C4H8CuO6 [P-1, No. 2] was studied in r²SCAN+rVV10, where its electron DOS effective mass equals 19 mₑ, its conduction band effective density of states Nc at room temperature equals 2.1e+21 cm⁻³, its energy of the next same-spin conduction band above the lowest conduction band equals 0.00 eV, its mh equals 35 mₑ, its hole DOS effective mass equals 19 mₑ and its hole effective density of states (Nv) at room temperature equals 2.2e+21 cm⁻³.
Within r²SCAN+rVV10, amorphous Hf74Mg19Al7 oxynitride with 48% N (remark: a learned potential made the glass; this method failed its lab check; its conductivities tend to be low) is found to have an Allen-Feldman thermal conductivity at 100 K of 0.376 W/(m·K), an Allen-Feldman thermal conductivity at 150 K of 0.515 W/(m·K), an Allen-Feldman thermal conductivity at 200 K of 0.626 W/(m·K), an Allen-Feldman thermal conductivity at 250 K of 0.709 W/(m·K), an Allen-Feldman thermal conductivity at 400 K of 0.846 W/(m·K) and an Allen-Feldman thermal conductivity at 500 K of 0.889 W/(m·K).
Within r²SCAN+rVV10, RbGeClF2 [P2_1/m, No. 11] is found to have a F-site Vzz of 10.5 ×10²¹ V/m² and a (Vxx − Vyy)/Vzz at the F site of 0.04.
A v_{Bi} center in VMgBiO5 [P2_1/c, No. 14] was studied in r²SCAN with HSE06 band edges (remark: further charges may be stable), where its zero-phonon line energy E_ZPL for capture of an electron by the defect with charge -2 equals 2.52 eV, its relaxation energy for electron capture in charge state -2 equals 0.92 eV, its mean phonon energy ħω for electron capture at q = -2 equals 52 meV, its S (Huang–Rhys, lower bound) for e⁻ capture at q = -2 equals 17.8, its classical barrier for nonradiative electron capture in the -2 charge state equals 0.70 eV and its emission peak energy for radiative electron capture in charge state -2 equals 1.60 eV.
Within r²SCAN+rVV10, Ca2Y4Sb3N2 [I4/mmm] is found to have a plasma frequency ωp of 1.81 eV, a square root of the mean-square Fermi velocity of 3.57 ×10⁵ m/s, an interconnect figure of merit ρλ of 57.1 ×10⁻¹⁶ Ω m², a smallest intraband plasma frequency of 0.30 eV, a plasma frequency along the direction where it is highest of 2.20 eV and a product of resistivity and electron mean free path along the most favourable axis of 38.4 ×10⁻¹⁶ Ω m².
Li vacancy migration in beta-TaLi3O4 [C2/c, No. 15] (ion charge: 1, path: the easiest that leads in all three directions) was studied in r²SCAN on a learned potential's paths, where its Em (3D) equals 0.50 eV.
Within DFT (r2SCAN), Sn2Pd2Sr [P2_1/m, No. 11] is found to have a Sr-site Vzz of 1.22 ×10²¹ V/m², a (Vxx − Vyy)/Vzz at the Sr site of 0.31, a Sr quadrupolar coupling magnitude of 9.02 MHz and a highest-frequency Sr NQR line of 1.49 MHz.
SrCa2Zn2 [Cmmm] was studied in PBEsol+U, where its density of electronic states g(E) within roughly 0.2 eV on either side of the Fermi level equals 0.910 states/eV per atom.
Within r²SCAN+rVV10, NpKH2F8 [P-1, No. 2] is found to have an E(VB) − E(VB−1) in the spin channel of the valence-band maximum of 0.36 eV and an energy separation between the spin-up and spin-down valence-band maxima of 2.40 eV.
Cr2Sc2Ba3As2O5 [I4/mmm, No. 139] (-3% (100) biaxial strain) was studied in r²SCAN-L, where its density of electronic states g(E) within roughly 0.4 eV on either side of the Fermi level equals 0.280 states/eV per atom and its maximum atom-resolved spin moment equals 3.140 μB.
Al4Pt3PdLa2 [P-4m2, No. 115] was studied in DFT (r2SCAN), where its CIELAB lightness L* equals 79, its CIELAB red-green coordinate a* equals 1, its b* (CIELAB color) equals 7 and its chroma C* equals 7.
Within HSE06 with spin–orbit coupling, holes in Y3ScS6 [P21/m] is found to have a maximum power factor divided by relaxation time at room temperature of 5.3 ×10¹⁰ W/(m K² s), a maximum power factor divided by relaxation time at 600 K of 10 ×10¹⁰ W/(m K² s) and a maximum power factor divided by relaxation time at 900 K of 13 ×10¹⁰ W/(m K² s).